Computed values

At the r²SCAN level, tetragonal NiPtSi₄ (space group P4/mmm) shows an a of 3.929 Å, a c lattice constant of 5.646 Å, a density ρ of 6.975 g cm⁻³, a mean nearest-neighbour distance of 2.381 Å and an avg. distance from Si to its 10 NNs of 2.644 Å.

According to AM05, L12 TiPd3 (space group Pm-3m) (remark: without LO-TO splitting) has a maximum zone-center phonon frequency (no LO-TO splitting) of 220 cm⁻¹.

According to r²SCAN, delafossite AgNiO₂ (space group R3̄m) (remark: the magnetic order is undecided) has a total magnetic moment per atom of 0.25 μ_B/atom.

At the r²SCAN level, cubic Ca₄Rh₇Bi₆ (space group Im3̄m) shows a ΔEf of -0.56 eV per atom.

According to N12-SX, tetragonal BeCdO₂ (space group I4̄2d) (under 6 GPa) has a computed energy band gap of 3.11 eV.

At the the study of a defect (r2SCAN, against HSE06's band edges, with one trapped carrier's self-interaction removed) level, a Ga substitutional on Al in alumotantite (AlTaO₄) shows a defect formation energy at mid-gap under the most favorable growth conditions of 0.30 eV and a formation energy of the defect on its preferred site (Fermi level at midgap, most favourable chemical potentials) of 0.30 eV.

According to r2SCAN+rVV10, K2MgUS4 (space group P2/m) has a modulus of the U atomic spin moment with SO coupling of 1.78 μ_B and a total spin magnetization with SOC of 1.91 μB per formula unit.

According to HSE06 + SOC, p-type transport in cubic Zn₄B₆O₁₂Te (space group I4̄3m) (remark: The holes are so heavy that they may hop rather than move in bands, which the calculation assumes) has a thermopower S with 1e+18 carriers/cm³ at 600 K of 819 uV/K, a thermopower S with 1e+19 carriers/cm³ at 600 K of 621 uV/K, a thermopower S with 1e+20 carriers/cm³ at 600 K of 422 uV/K and a thermopower S with 1e+21 carriers/cm³ at 600 K of 221 uV/K.

At the HSE06 level, triclinic C₂₀H₂₀MnN₂O₈ (space group P1̄) shows a computed energy band gap of 2.31 eV.

At the WC level, W2MoO6 (space group P-31m) (remark: doubtful: the average over energy may be far from the value at the Fermi level itself, and can even change the other way) shows a density of states N(E) averaged over approximately EF ± 0.2 eV of 0.428 states/eV per atom.

At the r²SCAN level, monoclinic TiAs₂O₇ (space group P2₁/c) (temperature: 600 K) shows a frequency below which phonons contribute 50% of κL of 55 cm⁻¹ and a frequency below which phonons contribute 90% of κL of 270 cm⁻¹.

According to r²SCAN, tetragonal Ti₂FeIr₉ (space group P4/mmm) has an average Ti Bader charge of 1.64 e, an average Fe Bader charge of 0.91 e and an average Ir Bader charge of -0.47 e.